Q: What does DFT-PBE give for YInGa4Al2N8 [Cm]?
A: The unit cell volume is 405.7 Å³ and the number of formula units Z is 2.